r²SCAN+U predicts that Tm2V2O7 (space group Fd-3m) has a centroid of the Tm-projected phonon DOS of 113 cm^-1, a centroid of the V-projected phonon DOS of 272 cm^-1 and a centroid of the O-projected phonon DOS of 419 cm^-1.
r²SCAN+U predicts that delafossite CoCuO$_{2}$ (space group R$\bar{3}$m, No. 166) has a centroid of the Cu-projected phonon DOS of 177 cm^-1, a centroid of the Co-projected phonon DOS of 359 cm^-1 and a centroid of the O-projected phonon DOS of 563 cm^-1.
r²SCAN gives SnAuLa (space group P6$_{3}$mc, No. 186) a centroid of the La-projected phonon DOS of 100 cm^-1, a centroid of the Au-projected phonon DOS of 66 cm^-1 and a centroid of the Sn-projected phonon DOS of 120 cm^-1.
r²SCAN+rVV10 gives ordered MgTe$_{0.8}$S$_{0.2}$ (space group P3m1, No. 156) a centroid of the Mg-projected phonon DOS of 231 cm^-1, a centroid of the Te-projected phonon DOS of 94 cm^-1 and a centroid of the S-projected phonon DOS of 199 cm^-1.
r²SCAN gives VMgBiO$_{5}$ (space group P2$_{1}$/c, No. 14) a centroid of the Bi-projected phonon DOS of 106 cm^-1, a centroid of the Mg-projected phonon DOS of 307 cm^-1, a centroid of the V-projected phonon DOS of 422 cm^-1 and a centroid of the O-projected phonon DOS of 423 cm^-1.
r²SCAN+rVV10 predicts that K2ZnBr4 (space group P21) has a centroid of the K-projected phonon DOS of 101 cm^-1, a centroid of the Zn-projected phonon DOS of 154 cm^-1 and a centroid of the Br-projected phonon DOS of 92 cm^-1.
r²SCAN+U+rVV10 predicts that MnCsCl$_{3}$ (space group R$\bar{3}$m, No. 166) has a centroid of the Cs-projected phonon DOS of 54 cm^-1, a centroid of the Mn-projected phonon DOS of 152 cm^-1 and a centroid of the Cl-projected phonon DOS of 151 cm^-1.
r²SCAN+rVV10 gives AuCu$_{2}$F$_{8}$ (space group P$\bar{1}$, No. 2) a first moment of the normalized phonon density of states of 277 cm^-1, a first-moment Debye temperature of 532 K, a widest phononic band gap of 21 cm^-1, an energy of zero-point lattice vibrations of 51.5 meV/atom and a specific heat at constant volume at 298 K of 0.484 kJ/(kg K).
r²SCAN predicts that ZnCr5S8 (space group I-4m2) has a first moment of the normalized phonon density of states of 246 cm^-1, a first-moment Debye temperature of 472 K, a widest phononic band gap of 0 cm^-1, an energy of zero-point lattice vibrations of 45.8 meV/atom and a specific heat at constant volume at 298 K of 0.528 kJ/(kg K).
r²SCAN+U gives SrNi$_{2}$As$_{2}$O$_{8}$ (space group R$\bar{3}$, No. 148) a centroid of the Sr-projected phonon DOS of 80 cm^-1, a centroid of the Ni-projected phonon DOS of 232 cm^-1, a centroid of the As-projected phonon DOS of 331 cm^-1 and a centroid of the O-projected phonon DOS of 463 cm^-1.
r²SCAN predicts that HfRhCa$_{2}$O$_{6}$ (space group P2$_{1}$/c, No. 14) has a first moment of the normalized phonon density of states of 327 cm^-1, a first-moment Debye temperature of 627 K, a widest phononic band gap of 134 cm^-1, an energy of zero-point lattice vibrations of 60.7 meV/atom and a specific heat at constant volume at 298 K of 0.435 kJ/(kg K).
r²SCAN+rVV10 gives ordered GaSb$_{0.75}$As$_{0.25}$ (space group P$\bar{4}$3m, No. 215) a centroid of the Ga-projected phonon DOS of 166 cm^-1, a centroid of the Sb-projected phonon DOS of 133 cm^-1 and a centroid of the As-projected phonon DOS of 172 cm^-1.